Computed values

Cd3MgTe4 in Amm2; r2SCAN+rVV10; Mg phonon band center 227 1/cm; Cd phonon band center 95 1/cm; Te phonon band center 104 1/cm
Hf2MnTl2Se6 in C2/m; r2SCAN+rVV10; Tl phonon band center 43 1/cm; Mn phonon band center 123 1/cm; Hf phonon band center 101 1/cm; Se phonon band center 141 1/cm
NiP2O6 in C2/c; r2SCAN+U; Ni phonon band center 219 1/cm; P phonon band center 645 1/cm; O phonon band center 540 1/cm
6H-perovskite CoBa3Sb2O9; r2SCAN+U; Ba phonon band center 97 1/cm; Co phonon band center 197 1/cm; Sb phonon band center 243 1/cm; O phonon band center 389 1/cm
IrP3O9 in P-1; r²SCAN; Ir phonon band center 183 1/cm; P phonon band center 641 1/cm; O phonon band center 552 1/cm
ScFeBa2O6 in Fm-3m; r2SCAN+U; Ba phonon band center 122 1/cm; Fe phonon band center 321 1/cm; Sc phonon band center 248 1/cm; O phonon band center 372 1/cm
RbCuGaF6 in C2; r²SCAN; Rb phonon band center 80 1/cm; Cu phonon band center 207 1/cm; Ga phonon band center 250 1/cm; F phonon band center 297 1/cm
ScLiO2 in I4_1/amd; r²SCAN; Li phonon band center 328 1/cm; Sc phonon band center 302 1/cm; O phonon band center 412 1/cm